Computed values

Calculations on Al2SbP [P3m1] with PBEsol (remark: without LO-TO splitting) yield a highest optical phonon frequency at Γ of 411 cm^-1.
Calculations on Sc$_{2}$TiFe$_{2}$Si$_{3}$ [Cmcm] with PBE yield a net magnetic moment μ of 0.00 μB/atom.
With PBEsol, we obtain for Ca$_{3}$NSb [Pm$\bar{3}$m] (biaxially strained by -3% in the (111) plane) a lowest optical phonon frequency at Γ (imaginary shown as negative) of 94.17 cm^-1, an average κ$_{L}$ at 300 K of 6.935 W m⁻¹ K⁻¹, a lattice thermal conductivity perpendicular to the c axis at 300 K of 7.165 W m⁻¹ K⁻¹, a lattice thermal conductivity parallel to c (300 K) of 6.475 W m⁻¹ K⁻¹ and an isotropic average of the lattice thermal conductivity tensor at 300 K in the absence of isotopic disorder of 7.070 W m⁻¹ K⁻¹.
With PBEsol, we obtain for La4As3P [Pm-3m] a shear sound speed (polycrystalline) of 2.672 km/s and a θ$_{D}$^el of 290.8 K.